PET-OMAD-S (machine-learned potential) predicts that maldonite (Au2Bi) has a min. optical phonon freq. at Γ (imag. as negative) of 13.10 cm-1, a mean linear expansion coefficient α at 300 K of 19.26 10⁻⁶/K, a macroscopic Grüneisen parameter at 300 K of 3.529, a Cp(300 K) of 78.42 J/(mol K) and an entropy at 298.15 K of 168.03 J/(mol K).
PBEsol, harmonic predicts that Al2B2P2O11 (C2) has a PBEsol first phonon gap edge ratio (upper/lower, 1 if gapless) of 1.03, a ZPE (PBEsol) of 107.3 meV atom⁻¹, a S_vib (298 K, PBEsol) of 265 J/(mol K) and a constant-volume heat capacity at 298 K (PBEsol, harmonic approximation) of 248 J/(mol K).